Simulation summary

MS2 run on jeppeite (K₂Ti₆O₁₃) finished: cell volume (42 atoms) = 533.0 Å³, volume per atom = 12.69 Å³
HSE run on Ti₄IrRh in #123 finished: unit cell volume (Z = 1) = 90.47 Å³
r²SCAN run on MgF₂ in #205 finished: cell volume = 120.2 Å³, number of formula units Z = 4
GGA-PBEsol run on B32 LiCd finished: conventional cell volume = 289.0 Å³, number of formula units Z = 8
rev-vdW-DF2 run on Ba3PbO4 in P4mm finished: unit-cell volume = 157.7 Å³, number of atoms in the cell = 8
r2SCAN+U+rVV10 run on WF₃ in #204 finished: cell volume (Z = 8) = 480.0 Å³
r²SCAN run on Cu3GaO3 in Immm finished: volume of the unit cell = 438.8 Å³, number of atoms in the cell = 28, volume per atom = 15.67 Å³
GGA-PBEsol run on TiAgAl₂ in #156 finished: volume of the conventional unit cell (Z = 1) = 64.82 Å³
r²SCAN run on YHfGe₂N₅ in #67 finished: volume of the conventional unit cell = 456.8 Å³, number of atoms in the cell = 36
r²SCAN run on TaMn₂B₄ in #71 finished: volume of the conventional unit cell (Z = 2) = 123.3 Å³, volume per atom = 8.810 Å³
r²SCAN run on LaAgF₄ in #123 finished: unit-cell volume (6 atoms) = 95.19 Å³, volume per atom = 15.87 Å³
SevenNet-l3i5 (machine-learned potential) run on BaNiAs2 in Cmcm finished: unit cell volume (Z = 4) = 348.8 Å³